At the r2SCAN+rVV10 level, trigonal AlSiTe$_{3}$ (P$\bar{3}$1m) (temperature: 300) shows a largest principal value of the lattice thermal conductivity tensor at room temperature from r²SCAN with van der Waals interactions of 6.5 W m⁻¹ K⁻¹, an isotopically pure average lattice thermal conductivity at room temperature (r2SCAN, BTE) of 4.85 W m⁻¹ K⁻¹, a τ$_{4ph}$⁻¹/τ$_{tot}$⁻¹ for heat-carrying modes (r2SCAN-BTE, T = 300 K) of 7 % and a phonon mean free path at 50% cumulative lattice thermal conductivity at room temperature (BTE, r2SCAN) of 54.6 nm.